First-principles data

When Ni2In-type SnMn₂ is calculated with SevenNet-l3i5 (machine-learned potential), the conventional cell volume (Z = 2) is 96.66 Å³ and the volume per atom is 16.11 Å³.
When Co₃W₂NbTa [P6/mmm, hexagonal] is calculated with r2SCAN, the unit-cell volume (14 atoms) is 193.6 Å³.
We ran r2SCAN on As₂TeSe₂ [C2/m, monoclinic] and found that its unit cell volume is 552.4 Å³ and its number of atoms in the cell is 20.
We ran PBE on α-quartz silica and found that its volume of the conventional unit cell is 120.0 Å³ and its number of atoms in the cell is 9.
We ran PBEsol on Sn4P5N3 [R3] and found that its unit cell volume (hexagonal axes, 36 atoms) is 605.5 Å³.
We ran GFN1-xTB (tight binding) on HfSi2N4 [I-42d] (remark: doubtful: it relaxed to a cell whose proportions differ from the given one's by over 8%) and found that its unit cell volume (28 atoms) is 323.6 Å³.
We ran PET-OMat-S (machine-learned potential) on Mn2Ru2PtNi3 [C2/m] and found that its cell volume is 205.3 Å³ and its number of atoms in the cell is 16.
We ran r2SCAN on BiSn₂Cu₃ [P6₃/mmc, hexagonal] and found that its unit cell volume (12 atoms) is 234.6 Å³ and its volume per atom is 19.55 Å³.